TaIrPtNi (space group I-4m2, no. 119); r2SCAN+rVV10; heat of formation: -0.6 eV/atom